First-principles data

Compound & Symmetry & Functional & Remark & Result \\
\hline
WRh & No. 187 & SevenNet-0 (machine-learned potential) & - & unit cell volume (2 atoms) 30.58 Å³; volume per atom 15.29 Å³ \\
C49 titanium disilicide & - & LDA & - & unit cell volume (12 atoms) 163.7 Å³; volume per atom 13.64 Å³ \\
ZrPt2Se6 & No. 164 & rev-vdW-DF2 & - & unit cell volume 200.4 Å³; number of atoms in the cell 9; volume per atom 22.27 Å³ \\
Ir2GaPb & No. 187 & GGA-PBEsol & - & unit cell volume (4 atoms) 74.00 Å³ \\
AuAsP2Se7 & No. 5 & PBE+D3(BJ) & - & unit cell volume 578.6 Å³; number of atoms in the cell 22 \\
Ag2HgTiF6 & No. 162 & r2SCAN+U & - & unit cell volume 141.9 Å³; number of atoms in the cell 10 \\
K3RbCl4F4 & No. 38 & HSE03 & - & unit cell volume 567.4 Å³; number of formula units Z 2 \\
Rb2CrH5 & P4/mmm & optPBE-vdW & not the ground state & unit cell volume (8 atoms) 145.9 Å³; volume per atom 18.24 Å³ \\